| Compound | Symmetry | Functional | Remark | Result |
|---|---|---|---|---|
| HfTi4N5 | I4/m | r²SCAN | - | net magnetisation 0.00 μB per formula unit |
| EuGePt | No. 198 | r²SCAN | - | total spin moment 7.0 μB/formula unit |
| FePt₆W | No. 123 | r²SCAN | - | total magnetic moment per formula unit 0.00 μB |
| C14 HfMn₂ | - | AM05 | - | magnetic moment per formula unit 0.00 μB |
| Br₃Pu | No. 176 | PBEsol+SOC | another spin order may be lower | net moment 4.68 μB/formula unit |
| C₂ScZr₃ | No. 164 | r²SCAN | - | magnetic moment 0.00 μB per formula unit |
| Cu₂S₄SrTh | No. 10 | r²SCAN | - | magnetic moment 0.00 μB per formula unit |
| CeTa3S6 | R32 | r²SCAN | the magnetic order is undecided | total spin moment 1.0 μB per formula unit |
| Cs2MgFe(CN)6 | Fm-3m | r2SCAN+rVV10 | - | total magnetic moment 0.00 μB per formula unit |
| A-site-ordered perovskite Cr₄LaMn₃O₁₂ | - | r2SCAN+U | - | magnetic moment per formula unit 0.00 μB |
| As₂Be₂Ge₂Ni₉ | No. 42 | r²SCAN | - | magnetic moment 0.00 μB/formula unit |
| BaF₆Ir | No. 166 | vdW-DF | - | net magnetic moment 1.00 μB per formula unit |
| defect chalcopyrite CdAl2Te4 | I-4 | HSE | - | total magnetic moment 0.00 μB per formula unit |
| AgBrPbSe | No. 156 | r²SCAN | - | net moment m per formula unit 0.00 μB |
| Co₈MoNb₂Ta | No. 156 | PBEsol+SOC | another spin order may be lower | total spin moment per formula unit 1.93 μB |
| NdSb | No. 225 | r²SCAN | 4f moments left out | magnetic moment 0.00 μB/formula unit |
| NaMoAl2F6 | Fm-3m | HSE | another spin order may be lower | magnetic moment per formula unit 3.0 μB |
| CrPPd | No. 189 | rev-vdW-DF2+SOC | - | magnetic moment per formula unit 2.99 μB |
| Hf₂O₁₂V₂W | No. 60 | r²SCAN | - | net moment per formula unit 0.00 μB |
| BeCuPt | No. 63 | r²SCAN | - | total spin moment 0.00 μB per formula unit |
| SbScTe₃ | No. 160 | r2SCAN+rVV10 | - | magnetic moment 0.00 μB per formula unit |
| AcTaO4 | Cmc21 | r2SCAN+rVV10 | - | magnetic moment 0.00 μB/formula unit |
| UCoGeH2 | P63/mmc | GGA-PBEsol | the magnetic order is undecided | magnetic moment 1.24 μB per formula unit |
| C₃CaNb₃ | No. 214 | r²SCAN | - | total magnetic moment 0.00 μB per formula unit |
| τ-B₆Hf₃Ni₂₀ | - | GGA-PBE | - | magnetic moment per formula unit 0.00 μB |
| AgTi | No. 141 | GGA-PBE | another spin order may be lower | magnetic moment 1.40 μB/formula unit |
| NbO₅W | No. 15 | r2SCAN+U | - | net magnetic moment 0.00 μB per formula unit |
| chalcopyrite As₂BeSi | - | r2SCAN+rVV10 | - | total spin moment 0.00 μB per formula unit |
| CoIrPt | No. 156 | PW91 | not the ground state | total magnetic moment 1.80 μB per formula unit |
| NiAs-type SeTi | - | r²SCAN | - | net magnetic moment 0.00 μB/formula unit |
| Ba₂C₂Os | No. 36 | r²SCAN | - | magnetic moment per formula unit 0.00 μB |
| BaCr₂O₈Rb₂ | No. 166 | r²SCAN | - | net moment m per formula unit 0.00 μB |